- Ba6In2O (space group Fm-3m): r2SCAN unscreened plasma energy of free electrons 2.07 eV, lowest plasmon 7.13 eV, plasmonic quality −ε1/ε2 at 633 nm 0.13, sunlight absorbed by an opaque piece 54 %, daylight through a 10 nm film 45 %, mean interband ε2 from 800 to 2500 nm 20
- Ca3Cd2Tl (space group Cmmm): r2SCAN unscreened plasma energy of free electrons 5.87 eV, least unscreened plasma energy over polarisations 5.64 eV, lowest plasmon 8.99 eV, plasmonic quality −ε1/ε2 at 633 nm 0.69, sunlight absorbed by an opaque piece 31 %, daylight through a 10 nm film 39 %
- La<sub>3</sub>Rh<sub>4</sub>Ge<sub>2</sub> (space group C2/m): r2SCAN unscreened plasma energy of free electrons 2.92 eV, least unscreened plasma energy over polarisations 2.02 eV, lowest plasmon 12.51 eV, sunlight absorbed by an opaque piece 45 %, daylight through a 10 nm film 23 %, width of hyperbolic range 0.00 eV
- ScRu<sub>2</sub>In (space group Fm-3m): r2SCAN unscreened plasma energy of free electrons 4.99 eV, lowest plasmon 8.62 eV, sunlight absorbed by an opaque piece 41 %, daylight through a 10 nm film 39 %, mean interband ε2 from 800 to 2500 nm 36
- SrAuAl (space group P-6m2): r2SCAN unscreened plasma energy of free electrons 5.56 eV, least unscreened plasma energy over polarisations 4.94 eV, lowest plasmon 3.43 eV, width of clear window above plasmon 0.00 eV, plasmonic quality −ε1/ε2 at 633 nm 1.3, sunlight absorbed by an opaque piece 30 %
- Sc<sub>2</sub>Zn<sub>5</sub>Al (space group Amm2): r2SCAN unscreened plasma energy of free electrons 4.63 eV, least unscreened plasma energy over polarisations 3.85 eV, lowest plasmon 14.06 eV, plasmonic quality −ε1/ε2 at 633 nm 0.47, sunlight absorbed by an opaque piece 37 %, daylight through a 10 nm film 28 %
- Ba<sub>2</sub>GaBi<sub>4</sub> (space group I4/mmm): r2SCAN+rVV10 unscreened plasma energy of free electrons 5.69 eV, least unscreened plasma energy over polarisations 2.10 eV, lowest plasmon 10.38 eV, plasmonic quality −ε1/ε2 at 633 nm 0.98, sunlight absorbed by an opaque piece 30 %
- La<sub>3</sub>SbSe<sub>2</sub> (space group Immm): r2SCAN+rVV10 unscreened plasma energy of free electrons 4.38 eV, least unscreened plasma energy over polarisations 4.17 eV, lowest plasmon 1.51 eV, width of clear window above plasmon 0.00 eV, sunlight absorbed by an opaque piece 58 %, daylight through a 10 nm film 60 %